Computed values

tetragonal CuMg2Sc2 in I4/mmm | r²SCAN | volume of the unit cell (10 atoms) 207.0 Å³ | volume per atom 20.70 Å³